First-principles data

compound & space group & theory & result \\
\hline
Ba$_2$SrZn & No. 35 & DFT (r2SCAN) & length of lattice vector a 5.784 Å; lattice parameter b 5.792 Å; c-axis length 11.14 Å; crystal density 3.807 g/cc; ⟨d$_{NN}$⟩ 3.600 Å; mean bond length at the Sr site for 4-fold coordination 3.393 Å \\
tetragonal CuInS$_2$(110)/monoclinic SrNb$_2$O$_6$(010) junction & - & r2SCAN+rVV10 with HSE06 band edges & valence band offset of CuInS$_2$ with respect to SrNb$_2$O$_6$ 3.14 eV; conduction band offset of CuInS$_2$ with respect to SrNb$_2$O$_6$ -0.18 eV \\
NiSi$_8$Ti$_5$Zr$_2$ & No. 6 & DFT (r2SCAN) & length of lattice vector a 6.477 Å; lattice parameter b 3.669 Å; c-axis length 10.21 Å \\
Ce$_3$O$_{11}$Th$_3$ & No. 6 & hybrid DFT (HSE06) & calculated band gap E$_g$ 0.26 eV \\
IrAlS & Pmn21 & DFT (r2SCAN) & conduction-band effective mass 0.64 m_e \\
LaNi$_4$Rh & No. 65 & DFT (r2SCAN) & bulk modulus 153 GPa \\
cotunnite-type magnesium hydride & - & DFT (r2SCAN) & conduction-band effective mass 0.49 m_e \\
GeSb$_3$Se$_6$ & No. 146 & r2SCAN, from the optical spectrum & intraband plasma frequency 1.70 eV \\